DFT results

With HSE06, we obtain for LiCaRuGa3 (space group R3m) an elastic modulus C33 of 182.4 GPa, an elastic modulus C44 of 35.71 GPa, a VRH Poisson's ratio of 0.312, a longitudinal acoustic velocity (polycrystalline average) of 4.840 km/s, a transverse wave speed cT in a polycrystalline solid of 2.528 km/s and a θD from elastic constants of 323.6 K.
Calculations on Sn3WS6Se2 (space group P3m1) with rVV10 yield an elastic modulus C33 of 38.61 GPa, an elastic modulus C44 of 8.68 GPa and a VRH Poisson's ratio of 0.274.
With vdW-DF2, we obtain for O3-lithium cobalt oxide an elastic modulus C33 of 209 GPa, an elastic modulus C44 of 45.3 GPa and an elastic modulus C66 of 117 GPa.
Calculations on Cu3AlS4 (space group I-42m) with PBEsol yield an elastic modulus C33 of 119.4 GPa, an elastic modulus C44 of 35.91 GPa, a VRH Poisson's ratio of 0.383, a longitudinal acoustic velocity (polycrystalline average) of 5.508 km/s, a transverse wave speed cT in a polycrystalline solid of 2.395 km/s and a θD from elastic constants of 310.1 K.
With SCAN, we obtain for thallium cadmium sulfate (space group P213) an elastic modulus C33 of 76.4 GPa, an elastic modulus C44 of 17.2 GPa and an elastic modulus C66 of 17.2 GPa. Experiment gives it a C44 of 19.5 GPa (I (cubic), single crystal, Brillouin scattering).
With HSE06, we obtain for Y2GeC (space group P63/mmc) an elastic modulus C33 of 197.3 GPa, an elastic modulus C44 of 59.12 GPa, a VRH Poisson's ratio of 0.220, a longitudinal acoustic velocity (polycrystalline average) of 5.708 km/s, a transverse wave speed cT in a polycrystalline solid of 3.421 km/s and a θD from elastic constants of 409.5 K.
Calculations on MgCu2-type lanthanum dialuminide with PBE0 yield an elastic modulus C33 of 152 GPa, an elastic modulus C44 of 40.9 GPa and an elastic modulus C66 of 40.9 GPa.
With PBEsol, we obtain for VPd5Au2 (space group I4/mmm) an elastic modulus C33 of 253.1 GPa, an elastic modulus C44 of 85.16 GPa, a VRH Poisson's ratio of 0.349, a longitudinal acoustic velocity (polycrystalline average) of 4.629 km/s, a transverse wave speed cT in a polycrystalline solid of 2.228 km/s and a θD from elastic constants of 303.0 K.
With rev-vdW-DF2, we obtain for SiS2 (space group P42/nmc) an elastic modulus C33 of 30.51 GPa, an elastic modulus C44 of 12.91 GPa and a VRH Poisson's ratio of 0.256.
Calculations on perovskite sodium magnesium fluoride (space group Pnma) with PBE0 yield an elastic modulus C33 of 125 GPa, an elastic modulus C44 of 41.3 GPa and an elastic modulus C66 of 45.7 GPa.
Calculations on ZrWN (space group P31m) with PBEsol yield an elastic modulus C33 of 450.2 GPa, an elastic modulus C44 of 150.1 GPa, a VRH Poisson's ratio of 0.269, a longitudinal acoustic velocity (polycrystalline average) of 6.240 km/s, a transverse wave speed cT in a polycrystalline solid of 3.507 km/s and a θD from elastic constants of 488.2 K.
With PBE, we obtain for zinc-blende gallium arsenide (space group F-43m) an elastic modulus C33 of 99.5 GPa, an elastic modulus C44 of 51.3 GPa and an elastic modulus C66 of 51.3 GPa. Experimentally, it has a C44 of 59.4 GPa (zincblende, single crystal, pure).
Calculations on Ti3TaSn2 (space group P-3m1) with PBEsol yield an elastic modulus C33 of 246.5 GPa, an elastic modulus C44 of 53.19 GPa, a VRH Poisson's ratio of 0.322, a longitudinal acoustic velocity (polycrystalline average) of 4.925 km/s, a transverse wave speed cT in a polycrystalline solid of 2.524 km/s and a θD from elastic constants of 323.1 K.
Calculations on SrCdO2 (space group R-3m) with PBEsol yield an elastic modulus C33 of 168.4 GPa, an elastic modulus C44 of 42.02 GPa, a VRH Poisson's ratio of 0.340, a longitudinal acoustic velocity (polycrystalline average) of 5.073 km/s, a transverse wave speed cT in a polycrystalline solid of 2.500 km/s and a θD from elastic constants of 341.5 K.
Calculations on rock-salt sodium fluoride with LAK yield an elastic modulus C33 of 144 GPa, an elastic modulus C44 of 26.9 GPa and an elastic modulus C66 of 26.9 GPa. As measured, it has a C44 of 28.22 GPa (cubic, single crystal, 300 K).
Calculations on Pd4Ag2ZnGa (space group P4/mmm) with PBEsol yield an elastic modulus C33 of 190.7 GPa, an elastic modulus C44 of 83.80 GPa, a VRH Poisson's ratio of 0.344, a longitudinal acoustic velocity (polycrystalline average) of 4.626 km/s, a transverse wave speed cT in a polycrystalline solid of 2.254 km/s and a θD from elastic constants of 307.7 K.